Computed values

| Crystal | Space group | Theory | Result |
|---|---|---|---|
| CeAc₃O₆ | R3̄, #148 | r²SCAN+U | n-type DOS effective mass 0.33 m_0; 300 K effective density of conduction-band states N_C 4.7e+18 per cm³; CB1–CB2 separation within the CBM spin channel 1.13 eV; opposite-spin CB edge relative to the overall CB minimum 0.03 eV; valence-band density-of-states effective mass 17 m_0; effective density of states for holes at T = 300 K 1.8e+21 per cm³ |
| Eu₂H₃Br | P3̄m1, #164 | r2SCAN meta-GGA | n-type DOS effective mass 1.3 m_0; 300 K effective density of conduction-band states N_C 3.8e+19 per cm³; CB1–CB2 separation within the CBM spin channel 0.56 eV; opposite-spin CB edge relative to the overall CB minimum 0.43 eV; m_h 0.21 m_0; valence-band density-of-states effective mass 0.20 m_0 |
| BaIn2Te2S2 | Cccm | r²SCAN+rVV10 | n-type DOS effective mass 0.86 m_0; 300 K effective density of conduction-band states N_C 2e+19 per cm³; energy separation between the two lowest conduction bands 0.48 eV; m_h 0.91 m_0; valence-band density-of-states effective mass 1.8 m_0; effective density of states for holes at T = 300 K 5.9e+19 per cm³ |
| Cs₂TiP₂ | Ibam, #72 | r²SCAN+rVV10 | n-type DOS effective mass 1.9 m_0; 300 K effective density of conduction-band states N_C 6.8e+19 per cm³; energy separation between the two lowest conduction bands 0.00 eV; m_h 0.39 m_0; valence-band density-of-states effective mass 0.68 m_0; effective density of states for holes at T = 300 K 1.4e+19 per cm³ |
| Sr₁₀CoFe₄Mo₅O₃₀ | P1, #1 | r²SCAN+U | n-type DOS effective mass 2.6 m_0; 300 K effective density of conduction-band states N_C 1.1e+20 per cm³; CB1–CB2 separation within the CBM spin channel 0.01 eV; opposite-spin CB edge relative to the overall CB minimum 0.20 eV; m_h 3.1 m_0; valence-band density-of-states effective mass 5.3 m_0 |
| AcSeF | P6₃/mmc, #194 | r2SCAN meta-GGA | n-type DOS effective mass 0.39 m_0; 300 K effective density of conduction-band states N_C 6.1e+18 per cm³; energy separation between the two lowest conduction bands 1.71 eV; m_h 0.89 m_0; valence-band density-of-states effective mass 0.95 m_0; effective density of states for holes at T = 300 K 2.3e+19 per cm³ |